DFT results

With MACE-MPA-0 (machine-learned potential), we obtain for zinc-blende InSb [F-43m] a cell volume (8 atoms) of 289.0 Å³.

With RPBE, we obtain for rocksalt lithium hydride a cell volume (8 atoms) of 67.60 Å³.

Calculations on the Fe-Ga compound FeGa₅ [I4/mcm, No. 140] with r²SCAN yield a cell volume (Z = 4) of 383.1 Å³.

With DFT-LDA, we obtain for 1T-hafnium diselenide a cell volume of 69.47 Å³, a number of formula units Z of 1 and a volume per atom of 23.16 Å³.

With r²SCAN, we obtain for MgRh6Zn [C2/m] a cell volume of 221.8 Å³ and a number of atoms in the cell of 16.

With GGA-PBEsol, we obtain for Al₂Ga₃P₂Sb₃ [R3m, No. 160] a cell volume (hexagonal axes) of 755.9 Å³ and a number of atoms in the cell of 30.

With SevenNet-0 (machine-learned potential), we obtain for the Sr-Pb compound Sr₂Pb [Pnma, No. 62] (remark: doubtful: it relaxed to a cell whose proportions differ from the given one's by over 8%) a cell volume (12 atoms) of 486.7 Å³.

With r²SCAN, we obtain for the titanium tantalum phosphide TiTaP₂ [P3̄m1, No. 164] a cell volume (4 atoms) of 62.96 Å³.

Calculations on SnPo [Fm3̄m, No. 225] with r2SCAN+rVV10 yield a cell volume of 271.3 Å³, a number of atoms in the cell of 8 and a volume per atom of 33.91 Å³.

Calculations on the Ca-Cu-Al compound CaCuAl₆ [P4/mmm, No. 123] with r²SCAN yield a cell volume of 149.8 Å³ and a number of atoms in the cell of 8.

With r²SCAN, we obtain for the Ba-Sr-Cu-In compound Ba₂SrCu₃In₉ [Fmm2, No. 42] a cell volume of 1554 Å³, a number of formula units Z of 4 and a volume per atom of 25.91 Å³.

Calculations on the yttrium magnesium germanide Y₂Mg₃Ge₂ [P1̄, No. 2] with GGA-PBEsol yield a cell volume (Z = 1) of 154.8 Å³.